BaCu2O2 (I41/amd), +3% shear strain between [100] and [001]; HSE; lowest Γ-point phonon frequency excluding acoustic modes (imaginary reported as negative) 59.32 cm^-1